Calculated properties

* (0001)-oriented LaS2Tl surface (R-3m): r2SCAN+rVV10 (remark: may be polar) surface energy 0.86 J/m2
* (311)-oriented Al8BiP7 surface (F-43m): r2SCAN surface energy 1.07 J/m2
* (001)-oriented BaCu2Ga2 surface (I4/mmm): r2SCAN surface energy 0.77 J/m2
* (211)-oriented Ni27Si26Y surface (Pm-3m), no spin: r2SCAN (remark: perhaps lowered by a distortion) surface energy 0.54 J/m2